Simulation summary

| Compound | Space group | Method | Remark | Result |
|---|---|---|---|---|
| K2P2PbSn | P3m1 | DFT (LDA) | - | conventional cell volume 169.5 Å³; number of formula units Z 1 |
| AsBrCd2 | I-42d | HISS | - | unit cell volume (16 atoms) 498.0 Å³ |
| AlHf2O8V | I-4 | DFT (PBE) | - | unit cell volume 249.9 Å³; number of formula units Z 2; volume per atom 10.41 Å³ |
| Bi2Rh | C2/m | r2SCAN+rVV10 | - | cell volume V 301.1 Å³; number of atoms in the cell 12 |
| Br4Cl2CsRbSn | I-4m2 | DFT (LDA) | - | unit cell volume 544.6 Å³; number of formula units Z 2 |
| CdNb5 | Cmmm | r2SCAN+SOC | - | volume of the conventional unit cell (Z = 2) 219.2 Å³; volume per atom 18.27 Å³ |
| CSiSn2 | P3m1 | PET-OMat-S (machine-learned potential) | - | conventional cell volume (4 atoms) 88.18 Å³; volume per atom 22.04 Å³ |
| IrLa | Cmcm | DFT (r2SCAN) | - | unit cell volume (Z = 4) 191.9 Å³ |
| PbSnTe2 | R-3m | MS1 | - | volume of the conventional unit cell (hexagonal axes) 393.9 Å³; number of formula units Z 3 |
| Cd2HgO3 | Cm | SevenNet-l3i5 (machine-learned potential) | - | unit cell volume 420.5 Å³; number of atoms in the cell 24 |
| Br5Nb | P-1 | DFT (PBE) | - | cell volume (12 atoms) 489.8 Å³ |
| Ir18SiTi17 | P4/mmm | DFT (r2SCAN) | - | unit cell volume (36 atoms) 529.9 Å³ |
| Fe3As | Pm-3m | DFT (PBE) | - | cell volume (Z = 1) 50.48 Å³ |
| FePt2Rh8 | C2/m | DFT (r2SCAN) | - | cell volume V (Z = 2) 306.2 Å³; volume per atom 13.92 Å³ |
| beta-NbRu | - | DFT (LDA) | - | volume of the unit cell 30.21 Å³; number of formula units Z 1 |
| Mg4MnNi | P6222 | DFT (PBE) | - | cell volume (18 atoms) 333.0 Å³; volume per atom 18.50 Å³ |
| B4NP3 | Pmm2 | GFN1-xTB (tight binding) | - | volume of the unit cell 82.57 Å³; number of atoms in the cell 8 |
| Fe4Ni5 | I4/m | DFT (PBEsol) | - | cell volume (Z = 2) 195.1 Å³; volume per atom 10.84 Å³ |
| Cd5HgO6 | C2/m | r2SCAN+D3(BJ)-ATM | - | volume of the unit cell (24 atoms) 315.5 Å³; volume per atom 13.15 Å³ |
| CsCl-type GaIr | - | BLYP | - | unit cell volume (2 atoms) 30.43 Å³ |
| CaSr3Te4 | Cmmm | PBEsol+D3(BJ) | - | cell volume V 535.2 Å³; number of formula units Z 2 |
| Mo2WH3 | Cmcm | MACE-MPA-0 (machine-learned potential) | - | unit cell volume 211.1 Å³; number of formula units Z 4 |
| LaAgAuGe2 | I-4m2 | DFT (r2SCAN) | - | conventional cell volume (Z = 2) 208.6 Å³; volume per atom 20.86 Å³ |
| Hg2O6RhTa | R3 | DFT (r2SCAN) | - | unit cell volume (hexagonal axes) 394.5 Å³; number of formula units Z 3 |
| Ga3Nb5 | I4/mcm | revPBE+D3 | - | volume of the conventional unit cell (32 atoms) 516.8 Å³ |
| CoGeTb | Pnma | DFT (r2SCAN) | - | volume of the conventional unit cell (12 atoms) 213.6 Å³; volume per atom 17.80 Å³ |
| cubic perovskite LaO3Sc | - | DFT (r2SCAN) | - | unit cell volume (Z = 1) 66.66 Å³ |
| Al5N4Sc8 | P63/m | DFT (r2SCAN) | - | unit cell volume 536.9 Å³; number of atoms in the cell 34 |
| NiTi | P4/nmm | DFT (PBE) | - | volume of the unit cell 54.96 Å³; number of atoms in the cell 4 |
| NaRbS2Zn | C2/c | AM05 | - | unit cell volume 507.3 Å³; number of atoms in the cell 20; volume per atom 25.37 Å³ |
| GeMnNV2 | I4/mcm | SevenNet-0 (machine-learned potential) | doubtful: it relaxed to a cell whose proportions differ from the given one's by over 8% | unit cell volume (20 atoms) 227.0 Å³; volume per atom 11.35 Å³ |
| perovskite O3ScSm | - | r2SCANh | - | cell volume V 252.4 Å³; number of formula units Z 4 |